Calculated properties

Na2Te (P63/mmc) by PBE → volume of the unit cell (Z = 2) 171.6 Å³, volume per atom 28.59 Å³
Rb2K3AgO2Te (Pmm2, no. 25) by SCAN+rVV10 → volume of the unit cell 278.4 Å³, number of formula units Z 1
InWN3 (P2_1, no. 4) by r²SCAN → volume of the unit cell (10 atoms) 189.8 Å³, volume per atom 18.98 Å³
CaMnIrP2 (I-4m2) by PBEsol → volume of the unit cell 151.4 Å³, number of atoms in the cell 10
KBiSn2O6 (R3, no. 146) by r²SCAN → volume of the unit cell (hexagonal axes) 406.8 Å³, number of formula units Z 3, volume per atom 13.56 Å³
chalcopyrite MgSiP2 (I-42d) by SCAN+rVV10 → volume of the unit cell 329.7 Å³, number of atoms in the cell 16
FeOs (Pm-3m, no. 221) by r²SCAN → volume of the unit cell 25.88 Å³, number of formula units Z 1
YLuAl2O6 (P-3m1) by revTPSS → volume of the unit cell (10 atoms) 114.1 Å³
Cr2PtBC (Cmcm, no. 63) by PBE → volume of the unit cell 405.2 Å³, number of formula units Z 8, volume per atom 10.13 Å³
Al4S4BrClI2 (P1, no. 1) by r²SCAN+D3(BJ) → volume of the unit cell 335.9 Å³, number of formula units Z 1
Pb3ZrO5 (I4/mcm, no. 140) by SevenNet-l3i5 (machine-learned potential) → volume of the unit cell 617.1 Å³, number of atoms in the cell 36
BN (Fmm2, no. 42) by GFN1-xTB (tight binding) → volume of the unit cell 74.29 Å³, number of atoms in the cell 8
ordered In0.375Ga0.625P0.5As0.5 (Cm, no. 8) by HSE06 → volume of the unit cell 755.0 Å³, number of atoms in the cell 32
cubic SrHfO3 (Pm-3m) by r²SCAN → volume of the unit cell 69.21 Å³, number of atoms in the cell 5
Hg7O3Cl2 (Pbcm) by r²SCAN+D4 → volume of the unit cell 1069 Å³, number of atoms in the cell 48
Tl2ZnF4 (I4/mmm, no. 139) by PET-MAD-S 1.6 (machine-learned potential) → volume of the unit cell (14 atoms) 234.0 Å³, volume per atom 16.71 Å³
Pd3Ag2AuO6 (P2/m, no. 10) by r²SCAN → volume of the unit cell 164.5 Å³, number of atoms in the cell 12
CoCu4Ag4 (I4/mmm, no. 139) by HSE06 (remark: not the ground state) → volume of the unit cell (Z = 2) 266.1 Å³, volume per atom 14.79 Å³
NaGeB3 (R-3m, no. 166) by r²SCAN+rVV10 → volume of the unit cell (hexagonal axes) 367.5 Å³, number of formula units Z 6
CsKPF6 (P3m1) by SevenNet-0 (machine-learned potential) → volume of the unit cell (Z = 1) 247.9 Å³
Mg2CdZn3Se6 (P31m, no. 157) by PET-OMat-S (machine-learned potential) → volume of the unit cell 308.9 Å³, number of formula units Z 1
BaAg2S2 (P-3m1, no. 164) by PBEsol → volume of the unit cell 114.9 Å³, number of atoms in the cell 5
Hg2Ta2O7 pyrochlore by HSE06 → volume of the unit cell 1148 Å³, number of formula units Z 8
Sr2FeNbO6 (P4/mmm, no. 123) by PBE → volume of the unit cell (Z = 1) 127.8 Å³
NaMgVO4 (Cmcm, no. 63) by CHGNet 0.3.0 (machine-learned potential) → volume of the unit cell 348.6 Å³, number of atoms in the cell 28
ZnZr2Sn (I4/mmm) by PBEsol → volume of the unit cell 156.8 Å³, number of atoms in the cell 8
InScGe2O7 (C2) by PBEsol → volume of the unit cell 279.7 Å³, number of atoms in the cell 22
HfCo2Ga (Pm-3m, no. 221) by PBEsol → volume of the unit cell (16 atoms) 212.7 Å³, volume per atom 13.30 Å³
In2Al4Sb3As3 (P3m1) by N12 → volume of the unit cell (Z = 1) 326.2 Å³, volume per atom 27.18 Å³
Ca4AsSeSCl (I-4m2) by LDA → volume of the unit cell 379.4 Å³, number of atoms in the cell 16, volume per atom 23.71 Å³
AgAuCuVTe4 (P222) by OFR2 → volume of the unit cell 226.6 Å³, number of formula units Z 1
wurtzite ZnTe (P6_3mc, no. 186) by r²SCAN → volume of the unit cell (Z = 2) 114.3 Å³